First-principles data

[r²SCAN with HSE06 band edges] delafossite AgRhO2 in R-3m, N on O's site, in the growth that favours it most (remark: further charges may be stable): formation energy in the -1 charge state with the Fermi level at the valence band maximum = 3.53 eV
[r²SCAN with HSE06 band edges] perovskite SrHfS3, sulfur-site chlorine (Cl(S)), 4c site (0.48, 0.25, 0.59), most favorable growth conditions for this defect: formation energy in the +1 charge state with the Fermi level at the valence band maximum = -1.54 eV, formation energy in the 0 charge state with the Fermi level at the valence band maximum = 0.78 eV